At the PBEsol+DMFT level, L12 Ni3Ti (Pm-3m) shows an electronic specific heat coefficient C_el/T of 3.528 mJ/(mol K²).
At the PBEsol+DMFT level, W2TiSiC4 (P3m1) shows an electronic specific heat coefficient C_el/T of 11.344 mJ/(mol K²).
According to PBEsol+DMFT, Ni3Pd3Ge2Si (P-62m) has an electronic specific heat coefficient C_el/T of 5.931 mJ/(mol K²).
At the PBEsol+DMFT level, NiAg2Ir (I4/mmm) shows an electronic specific heat coefficient C_el/T of 37.812 mJ/(mol K²).
At the PBEsol+DMFT level, CuAl2GeO5 (P3m1) shows an electronic specific heat coefficient C_el/T of 9.603 mJ/(mol K²).
According to PBEsol+DMFT, the (110) Nb4Ta3 surface (I4/mmm) (slab thickness = 4.6 Å) has an electronic specific heat coefficient C_el/T of 24.507 mJ/(mol K²).
At the PBEsol+DMFT level, La2Ir3NiP4 (P-4m2) shows an electronic specific heat coefficient C_el/T of 13.95 mJ/(mol K²).
At the PBEsol+DMFT level, AgCuNi12Ir2 (Cmmm) shows an electronic specific heat coefficient C_el/T of 143.36 mJ/(mol K²).
According to PBEsol+DMFT, C12H12Br4CuN2 (P-1) (at 8 GPa) has an electronic specific heat coefficient C_el/T of 9.39 mJ/(mol K²).
At the PBEsol+DMFT level, NiCo3Mo2 (P-6m2) shows an electronic specific heat coefficient C_el/T of 43.014 mJ/(mol K²).
According to PBEsol+DMFT, Al3Cr4 (I4/mmm) (under biaxial strain of -1.6% in the (001) plane) has an electronic specific heat coefficient C_el/T of 31.003 mJ/(mol K²).
At the PBEsol+DMFT level, TiTaN (P4/nmm) shows an electronic specific heat coefficient C_el/T of 8.460 mJ/(mol K²).